Calculated properties

When hole carriers in SrBiO$_3$ (P2$_1$/c) is calculated with HSE06 + spin-orbit coupling, the thermopower at 600 K for a doping level of 1e+18 cm⁻³ is 704 μV K⁻¹, the thermopower at 600 K for a doping level of 1e+19 cm⁻³ is 506 μV K⁻¹, the thermopower at 600 K for a doping level of 1e+20 cm⁻³ is 308 μV K⁻¹ and the thermopower at 600 K for a doping level of 1e+21 cm⁻³ is 120 μV K⁻¹.